(132) MgAg₂SiSe₄ surface [No. 82] / r²SCAN+rVV10 (remark: perhaps lowered by a distortion) / surface formation energy: 0.6 J m-2
CoRuHfSi [No. 216] / HSE06 hybrid DFT / formation energy: -0.7 eV atom⁻¹
TiFeMgO₄ [No. 91] / HSE06 hybrid DFT / calculated VBM–CBM gap: 2.5 eV
A15 PtNb₃, (110)-plane biaxial strain: -3% / HSE06 hybrid DFT / DOS near E_F (about ±0.2 eV): 0.896 states/eV per atom / E(ε) − E(0): 35.88 meV atom⁻¹ / ⟨σ_∥⟩ (tension positive): -11.63 GPa
Rh₅Zr₂Si [No. 55] / r2SCAN meta-GGA / average Bader charge of Zr: 1.75 e / average Bader charge of Rh: -0.78 e / average Bader charge of Si: 0.43 e
V₂Te₃ [No. 2] / r2SCAN meta-GGA / stiffness coefficient c45: -2.0 GPa / stiffness coefficient c56: 1.1 GPa
GdTlCs₂F₆ [No. 225] / r²SCAN shifted to the HSE06 gap / n(0): 1.57 / optical dielectric constant: 2.47 / real refractive index (589 nm): 1.59 / V_d: 49 / direct optical absorption onset E_onset at 1 μm⁻¹: 6.40 eV / calculated absorption edge offset above E_g: 0.53 eV
SnTiHfO₆ [No. 102] / r2SCAN meta-GGA / electron band mass: 1.40 m₀
La₂BaSe₄ [No. 122] / r²SCAN+rVV10 and r²SCAN (remark: signs depend on the cell's orientation) / piezoelectric constant e14: -0.32 C/m² / piezoelectric constant e36: -0.25 C/m²
AgSr₂SbO₆ [No. 14] / r²SCAN with spin–orbit coupling (remark: The undoped crystal's own electrons and holes change the coefficient by 10 μV/K or more up to 10¹⁸ per cm³ at 900 K, and the second set's often at heavier doping and lower temperature too. Those values hang on the gap, and on giving electrons and holes the same relaxation time. r2SCAN usually makes a gap too narrow) / intrinsic carrier concentration at 900 K: 1.9e+17 per cm³
CeMgPt [P-62m] / r2SCAN meta-GGA / CIE L*: 79 / b* value: 9 / chroma (C*_ab): 9
CrCsCl₃ [No. 15] / r²SCAN+U+rVV10 / elastic shear modulus: 9.3 GPa / Young's modulus: 24.1 GPa / lateral contraction ratio ν: 0.29 / mass density: 3.53 g/cm³ / bulk modulus under hydrostatic loading: 19.2 GPa / universal elastic anisotropy (A_U): 1.5
Nb₂O₅ [No. 2], pressure: 8 GPa / rev-vdW-DF2 / electron band mass: 1.42 m₀; vs experimental value: Nb2O5 (α): electron mass 4 m_e (oxygen-deficient, n-type, Seebeck effect)
CsZnIn2Cl5 [I4/mcm] / r²SCAN+rVV10 / magnitude of the Zn quadrupole coupling constant: 4.44 MHz / frequency of the uppermost Zn NQR line: 1.33 MHz / zz component of the In electric-field-gradient tensor in its principal axis system: -3.48 ×10²¹ V/m² / indium electric field gradient (EFG) asymmetry parameter: 0.51 / magnitude of the In quadrupole coupling constant: 65.0 MHz / frequency of the uppermost In NQR line: 10.6 MHz
SrRh2P2 [P3221] / r2SCAN meta-GGA / Rh 4d orbital occupancy per atom: 8.4 / occupied Rh 4d band center relative to the valence band maximum: -3.27 eV / P 3p orbital occupancy per atom: 3.7 / occupied P 3p band center relative to the valence band maximum: -4.16 eV
SnAsSe₄ [No. 12] / r²SCAN+rVV10 / first-neighbor distance r(As–Se): 2.64 Å / first-neighbor distance r(Sn–Se): 2.68 Å